DFT results

## SrSnS3 in Pnma
r²SCAN + SOC results
remark: The undoped crystal's own electrons and holes change the coefficient by 10 μV/K or more up to 10¹⁸ per cm³ at 900 K, and the second set's often at heavier doping and lower temperature too. Those values hang on the gap, and on giving electrons and holes the same relaxation time. r2SCAN usually makes a gap too narrow. HSE06 gives these bands a gap of 1.61 eV
equilibrium electron-hole pair density of the undoped crystal at 600 K: 3.8e+15 cm^-3
equilibrium electron-hole pair density of the undoped crystal at 900 K: 2.6e+17 cm^-3